Computed values

formula & symmetry & functional & electrons per atom (filled shells, C 2p) & band centre from the valence band top (filled shells, C 2p) [eV] & electrons per atom (filled shells, H 1s) & band centre from the valence band top (filled shells, H 1s) [eV] & electrons per atom (filled shells, O 2p) & band centre from the valence band top (filled shells, O 2p) [eV] \\
\hline
C13H24N2O & P2/c, #13 & r²SCAN+rVV10 & 2.9 & -4.69 & 0.7 & -5.06 & 4.8 & -2.83 \\